First-principles data

formula  symmetry  case  functional  remark  result
CsCl-type iron monosilicide  -  neutral vacant Fe site, Fe-rich conditions  DFT-r2SCAN  -  formation energy without structural relaxation 1.08 eV; ΔM_tot 0.0 μB
La3YIr8  R3m  neutral La vacancy, site 3a at 0 0 0.5, La-rich  DFT-r2SCAN  -  formation energy without structural relaxation 4.25 eV; ΔM_tot 0.0 μB
cubic Ga1 Mo4 Se4 Te4  F-43m  neutral vacant Se site, Se-rich conditions  DFT-r2SCAN  -  formation energy without structural relaxation 4.13 eV; ΔM_tot 0.0 μB
tetragonal Ge2 Pd2 Tb1  I4/mmm  neutral vacant Ge site, Ge-rich conditions  DFT-r2SCAN  -  formation energy without structural relaxation 2.17 eV; ΔM_tot (excluding 4f moments) 0.0 μB
orthorhombic Al12 Co1 Fe1  Amm2  neutral vacant Al site, 4c site (0.35, 0, 0.39), under Al-rich conditions  DFT-r2SCAN  -  formation energy without structural relaxation 0.56 eV; ΔM_tot 0.0 μB
orthorhombic Nb1 Pd2  Immm  neutral vacant Nb site, Nb-rich conditions  DFT-r2SCAN  -  formation energy without structural relaxation 2.91 eV; ΔM_tot 0.0 μB
L21 Pd2TiSn  -  neutral vacant Pd site, Pd-rich conditions  DFT-r2SCAN  Another defect let the crystal relax to a form that is 5 meV per atom lower, so the crystal may be unstable, though in a metal so small a gain may come from the sampling of k-points  formation energy without structural relaxation 1.20 eV; ΔM_tot 0.0 μB
GaAl3P4  P-43m  neutral Ga vacancy, Ga-rich  DFT-r2SCAN  -  formation energy without structural relaxation 5.00 eV; ΔM_tot 3 μB
hexagonal Ga1 La1 Zn1  P6_3/mmc  neutral vacant Ga site, Ga-rich conditions  DFT-r2SCAN  Another defect let the crystal relax to a form that is 20 meV per atom lower, so the crystal is unstable at 0 K, and these numbers are for the undistorted form  formation energy without structural relaxation 2.32 eV
orthorhombic Ge4 La3 Rh4  Immm  neutral vacant La site, 4j site at (0.5, 0, 0.36), La-rich conditions  DFT-r2SCAN  -  formation energy without structural relaxation 4.48 eV; ΔM_tot 0.0 μB